{"formula": "orthorhombic HfZr2P", "sg": "Cmcm", "xc": "DFT-r2SCAN", "distance to the convex hull [meV atom⁻¹]": 46, "cohesive energy per atom [eV atom⁻¹]": 6.15, "DOS at the Fermi level [per eV per atom]": 0.86, "Sommerfeld constant without mass enhancement [mJ/(mol K²)]": 8.12, "volumetric mass density [g/cm^3]": 8.24, "formation enthalpy with spin-orbit coupling [eV atom⁻¹]": -0.870}
{"formula": "trigonal MnCoGe", "sg": "P3m1", "xc": "DFT-r2SCAN", "distance to the convex hull [meV atom⁻¹]": 66, "cohesive energy per atom [eV atom⁻¹]": 4.12, "DOS at the Fermi level [per eV per atom]": 0.35, "Sommerfeld constant without mass enhancement [mJ/(mol K²)]": 2.49, "volumetric mass density [g/cm^3]": 8.05}
{"formula": "tetragonal Cr2Pt9Ag", "sg": "P4/mmm", "xc": "DFT-r2SCAN", "distance to the convex hull [meV atom⁻¹]": 17, "cohesive energy per atom [eV atom⁻¹]": 5.31, "DOS at the Fermi level [per eV per atom]": 1.14, "Sommerfeld constant without mass enhancement [mJ/(mol K²)]": 32.2, "volumetric mass density [g/cm^3]": 18.01, "formation enthalpy with spin-orbit coupling [eV atom⁻¹]": -0.212}
{"formula": "orthorhombic TiRhGa2", "sg": "Cmcm", "xc": "DFT-r2SCAN", "distance to the convex hull [meV atom⁻¹]": 111, "cohesive energy per atom [eV atom⁻¹]": 4.55, "DOS at the Fermi level [per eV per atom]": 0.48, "Sommerfeld constant without mass enhancement [mJ/(mol K²)]": 4.56, "volumetric mass density [g/cm^3]": 7.87}